First-principles data

formula	space group	method	result
KBiMgS$_{3}$	P2$_{1}$/m	r2SCAN+rVV10 shifted to the HSE06 gap	n(0) 2.36; high-frequency dielectric constant ε$_{∞}$ 5.57; refractive index at 589 nm 2.55; long-wavelength birefringence 0.271; birefringence at 589 nm 0.378; Abbe's number 8.9
Rb$_{2}$K$_{2}$Au$_{2}$O	Immm	r2SCAN shifted to the HSE06 gap	n(0) 2.09; high-frequency dielectric constant ε$_{∞}$ 4.38; refractive index at 589 nm 2.48; long-wavelength birefringence 0.045; birefringence at 589 nm 0.260; energy at which direct absorption first reaches 1 per micrometre 1.95 eV